| compound | space group | method | remark | highest phonon wavenumber at q = 0 (without LO–TO splitting) [cm-1] |
|---|---|---|---|---|
| OsBaF₆ | R-3 | DFT (r2SCAN) | has imaginary modes; without LO-TO splitting | 623 |